crystal  symmetry  system  method  remark  result
(21-30)-oriented MgTa2N3 surface  P63/mcm, No. 193  -  DFT-LDA  -  work function φ 3.68 eV
Rb3H2(BH4)  Cmc21, No. 36  -  r2SCAN meta-GGA  -  electron effective mass along the a axis 0.98 m_0; electron effective mass along c 1.0 m_0; conduction-band effective mass along b 3.1 m_0
Ti2TaSn  Fm-3m, No. 225  -  DFT (PBEsol)  -  lowest optical phonon frequency at Γ (imaginary shown as negative) 134.8 cm^-1; dimensionless electron–phonon coupling λel-ph 0.410; electron mean free path at 300 K 3.486 nm
Sc4SeS5  C2/m  N on Se's site  r2SCAN with HSE06 band edges  further charges may be stable  number of unpaired electrons per defect of charge 0 1; number of unpaired electrons per defect of charge -1 0.00
Hf2SnP  P63/mmc, No. 194  -  r2SCAN+rVV10  -  total magnetic moment per atom 0.00 μB/atom
BaZnAl2  R-3m, No. 166  -  r2SCAN meta-GGA  -  electron occupation of the 5p subshell per barium atom 6.0; centre of gravity of the occupied Ba 5p states with respect to the Fermi energy -13.75 eV; electron occupation of the 3d subshell per zinc atom 9.9; centre of gravity of the occupied Zn 3d states with respect to the Fermi energy -7.78 eV; electron occupation of the 3p subshell per aluminum atom 2.8; centre of gravity of the occupied Al 3p states with respect to the Fermi energy -2.54 eV
HgAsSb  P4/nmm, No. 129  -  r2SCAN meta-GGA  -  volume 25.5 Å^3/atom
Mg6RuS6O2  I4/mmm  -  PET-OMat-S (machine-learned potential)  without LO-TO splitting  highest-frequency Γ mode without LO–TO splitting 511 cm^-1
YNiGe3  Cmmm, No. 65  -  r2SCAN meta-GGA  -  ħω_p 4.2 eV; square root of the mean-square Fermi velocity 0.70 ×10⁶ m/s; D(EF) including both spins 0.24 per eV per atom; λe-ph 0.43; transport e-ph coupling strength (λtr) 0.43; phonon energy at 50% of the integrated transport EPC strength λtr 13 meV
brownmillerite-type Ca2FeGaO5  -  at T = 300 K  r2SCAN+U  -  lattice thermal conductivity (κl) along [100] 3.2 W/(m K); κL along b 3.6 W/(m K); κL along c 3.5 W/(m K)
Ag5O2(PO4)2  P-1, No. 2  -  HSE06 hybrid DFT  -  electronic dielectric constant 6.44; n 2.54; birefringence magnitude 1.161; below-gap reflectance 0.189; electronic part of the polarisability (αel) 35.3 Å³ per formula unit
KHgMnCl5  C2/c  -  r2SCAN+U+rVV10  -  average manganese spin moment with its induced spin polarisation included 5 μ_B
Y3InO6  Cmc21, No. 36  hole carriers  r2SCAN+SOC  -  S (300 K, doping 1e+18 cm⁻³) 719 μV/K; S (300 K, doping 1e+19 cm⁻³) 521 μV/K; S (300 K, doping 1e+20 cm⁻³) 324 μV/K; S (300 K, doping 1e+21 cm⁻³) 134 μV/K
Mg3Rh4Ge  P4/mmm  -  r2SCAN meta-GGA  -  average Mg Bader charge 1.59 e; average Rh Bader charge -1.26 e; average Ge Bader charge 0.25 e
NaK2TlBr4  Cmmm, No. 65  -  DFT (PBEsol)  -  incompressibility 18 GPa
ErHBrCl  P-3m1, No. 164  -  r2SCAN+rVV10  -  hole effective mass in the ab plane 1.9 m_0; hole effective mass along c 1.3 m_0